Calculated properties

When Sc2Fe2RuAl (C2/m) is calculated with DFT-r2SCAN, the volume of the conventional unit cell (12 atoms) is 189.0 Å³.